Simulation summary

[r2SCAN+rVV10 with HSE06 band edges] tin selenohypodiphosphate (Sn2P2Se6) (space group P21/c, #14), hydrogen interstitial, in the growth regime where the defect forms most readily (remark: further charges may be stable): ΔE_f(q = +1) with the Fermi energy at the VBM = 0.53 eV, ΔE_f(q = -1) with the Fermi energy at the VBM = 2.44 eV
[r2SCAN with HSE06 band edges] lanthanum orthoantimonate (LaSbO4) (space group P21/c, #14), interstitial lanthanum, in the growth regime where the defect forms most readily: ΔE_f(q = +3) with the Fermi energy at the VBM = -4.55 eV, ΔE_f(q = +1) with the Fermi energy at the VBM = 2.59 eV
[r2SCAN with HSE06 band edges] CaTe2O5 (space group P21/c, #14), carbon incorporated on the oxygen sublattice, Wyck. 4e, frac. coords 0.48 0.61 0.09, defect's lowest-energy growth limit (remark: further charges may be stable): ΔE_f(q = +1) with the Fermi energy at the VBM = 2.55 eV, ΔE_f(q = 0) with the Fermi energy at the VBM = 5.21 eV, ΔE_f(q = -1) with the Fermi energy at the VBM = 8.44 eV
[r2SCAN+rVV10 with HSE06 band edges] cadmium sulfide (CdS) (space group P63mc, #186), nitrogen incorporated on the sulfur sublattice, growth environment in which the defect forms most readily, lattice site 2b (1/3, 2/3, 0.44): ΔE_f(q = +3) with the Fermi energy at the VBM = 2.71 eV, ΔE_f(q = +2) with the Fermi energy at the VBM = 2.83 eV, ΔE_f(q = 0) with the Fermi energy at the VBM = 3.40 eV, ΔE_f(q = -1) with the Fermi energy at the VBM = 4.10 eV
[r2SCAN with HSE06 band edges] Sr2SmSbO6 (space group P21/c, #14), antisite samarium on the strontium sublattice, in the growth regime where the defect forms most readily: ΔE_f(q = +1) with the Fermi energy at the VBM = -2.65 eV, ΔE_f(q = -1) with the Fermi energy at the VBM = 6.70 eV
[r2SCAN+rVV10 with HSE06 band edges] NaP15 (space group P-1, #2), nitrogen incorporated on the phosphorus sublattice, Wyckoff position 2i (0.11, 0.91, 0.35), at the chemical potential limit that most favours the defect: ΔE_f(q = 0) with the Fermi energy at the VBM = 0.95 eV
[r2SCAN+rVV10 with HSE06 band edges] NbS4 (space group C2/c, #15), phosphorus incorporated on the sulfur sublattice, Wyckoff site 8f, x = 0.25, y = 0.44, z = 0.56, optimal growth conditions for forming this defect: ΔE_f(q = 0) with the Fermi energy at the VBM = 2.11 eV, ΔE_f(q = -1) with the Fermi energy at the VBM = 2.79 eV
[r2SCAN+rVV10 with HSE06 band edges] LaInGeS4 (space group P21, #4), antimony incorporated on the germanium sublattice, in the growth regime where the defect forms most readily: ΔE_f(q = +1) with the Fermi energy at the VBM = 0.77 eV, ΔE_f(q = 0) with the Fermi energy at the VBM = 1.39 eV, ΔE_f(q = -1) with the Fermi energy at the VBM = 2.15 eV
[r2SCAN with HSE06 band edges] chalcopyrite MgSiP2 (space group I-42d), Mg vacancy, in the growth that favours it most: ΔE_f(q = +4) with the Fermi energy at the VBM = 1.37 eV, ΔE_f(q = +3) with the Fermi energy at the VBM = 1.65 eV, ΔE_f(q = +2) with the Fermi energy at the VBM = 1.99 eV, ΔE_f(q = -1) with the Fermi energy at the VBM = 3.35 eV, ΔE_f(q = -2) with the Fermi energy at the VBM = 4.49 eV
[r2SCAN+rVV10 with HSE06 band edges] Sm3Au3Bi4 (space group I-43d, #220), antisite samarium on the gold sublattice, in the growth regime where the defect forms most readily: ΔE_f(q = +2) with the Fermi energy at the VBM = 3.72 eV, ΔE_f(q = +1) with the Fermi energy at the VBM = 4.02 eV, ΔE_f(q = 0) with the Fermi energy at the VBM = 4.70 eV, ΔE_f(q = -1) with the Fermi energy at the VBM = 5.67 eV, ΔE_f(q = -2) with the Fermi energy at the VBM = 6.76 eV
[r2SCAN with HSE06 band edges] Sr2B5O9(OH)·H2O (space group P1, #1), interstitial hydrogen, in the growth regime where the defect forms most readily: ΔE_f(q = +1) with the Fermi energy at the VBM = -2.20 eV, ΔE_f(q = -1) with the Fermi energy at the VBM = 5.82 eV
[r2SCAN with HSE06 band edges] B1 magnesium sulfide, hydrogen interstitial, in the growth regime where the defect forms most readily: ΔE_f(q = +1) with the Fermi energy at the VBM = 0.25 eV, ΔE_f(q = -1) with the Fermi energy at the VBM = 6.07 eV
[r2SCAN with HSE06 band edges] Al7BN8 (space group Cm), Hf on Al's site, site 4b at 0.34 0.24 0.17, in the growth that favours it most: ΔE_f(q = +1) with the Fermi energy at the VBM = -1.62 eV, ΔE_f(q = 0) with the Fermi energy at the VBM = 2.24 eV, ΔE_f(q = -1) with the Fermi energy at the VBM = 6.52 eV, ΔE_f(q = -2) with the Fermi energy at the VBM = 11.84 eV, ΔE_f(q = -3) with the Fermi energy at the VBM = 16.91 eV
[r2SCAN+rVV10 with HSE06 band edges] CuMgInTe3 (space group Cm), Mn on Mg's site, in the growth that favours it most: ΔE_f(q = -1) with the Fermi energy at the VBM = 1.77 eV
[r2SCAN+rVV10 with HSE06 band edges] HgIn4As4Se (space group R3m, #160), lithium incorporated on the mercury sublattice, in the growth regime where the defect forms most readily: ΔE_f(q = 0) with the Fermi energy at the VBM = 1.09 eV, ΔE_f(q = -1) with the Fermi energy at the VBM = 1.12 eV
[r2SCAN with HSE06 band edges] SrMgSi (space group Pnma), La on Sr's site, in the growth that favours it most: ΔE_f(q = +1) with the Fermi energy at the VBM = -0.06 eV, ΔE_f(q = 0) with the Fermi energy at the VBM = 0.29 eV
[r2SCAN with HSE06 band edges] SrY2S4 (space group Pnma, #62), hydrogen interstitial, in the growth regime where the defect forms most readily: ΔE_f(q = +1) with the Fermi energy at the VBM = -0.02 eV, ΔE_f(q = -1) with the Fermi energy at the VBM = 3.72 eV
[r2SCAN with HSE06 band edges] RbBaScSi3O9 (space group P21/c, #14), oxygen vacancy, Wyck. 4e, frac. coords 0.1 0.71 0.0, defect's lowest-energy growth limit (remark: further charges may be stable): ΔE_f(q = +1) with the Fermi energy at the VBM = -2.19 eV, ΔE_f(q = 0) with the Fermi energy at the VBM = 1.19 eV
[r2SCAN with HSE06 band edges] Cu3In2GaSe6 (space group C2), In on Ga's site, in the growth that favours it most: ΔE_f(q = 0) with the Fermi energy at the VBM = -0.01 eV
[r2SCAN with HSE06 band edges] P2Te2O9 (space group Cc, #9), carbon incorporated on the oxygen sublattice, 4a (0.07, 0.09, 0.17), allowed μ_i giving the lowest defect ΔH_f (remark: further charges may be stable): ΔE_f(q = +1) with the Fermi energy at the VBM = 3.73 eV, ΔE_f(q = 0) with the Fermi energy at the VBM = 5.76 eV, ΔE_f(q = -1) with the Fermi energy at the VBM = 8.29 eV, ΔE_f(q = -2) with the Fermi energy at the VBM = 11.00 eV
[r2SCAN with HSE06 band edges] La2(SeO3)3 (space group Pnma), O vacancy, site 8d at 0.07 0.04 0.85, in the growth that favours it most (remark: further charges may be stable): ΔE_f(q = +2) with the Fermi energy at the VBM = -2.82 eV, ΔE_f(q = +1) with the Fermi energy at the VBM = -1.43 eV, ΔE_f(q = 0) with the Fermi energy at the VBM = 0.76 eV
[r2SCAN+rVV10 with HSE06 band edges] AgCdInSe3 (space group Cm, #8), hydrogen interstitial, in the growth regime where the defect forms most readily: ΔE_f(q = +1) with the Fermi energy at the VBM = 0.77 eV, ΔE_f(q = 0) with the Fermi energy at the VBM = 1.50 eV, ΔE_f(q = -1) with the Fermi energy at the VBM = 2.81 eV
[r2SCAN with HSE06 band edges] AgZn2InS4 (space group I-42m, #121), indium vacancy, in the growth regime where the defect forms most readily (remark: further charges may be stable): ΔE_f(q = +3) with the Fermi energy at the VBM = 1.57 eV, ΔE_f(q = +2) with the Fermi energy at the VBM = 1.26 eV, ΔE_f(q = +1) with the Fermi energy at the VBM = 1.68 eV, ΔE_f(q = 0) with the Fermi energy at the VBM = 2.52 eV, ΔE_f(q = -1) with the Fermi energy at the VBM = 3.52 eV, ΔE_f(q = -2) with the Fermi energy at the VBM = 4.90 eV
[r2SCAN+rVV10 with HSE06 band edges] HgCd7Te8 (space group F-43m), Te on Hg's site, in the growth that favours it most (remark: further charges may be stable): ΔE_f(q = +2) with the Fermi energy at the VBM = 0.87 eV, ΔE_f(q = +1) with the Fermi energy at the VBM = 1.04 eV, ΔE_f(q = 0) with the Fermi energy at the VBM = 1.44 eV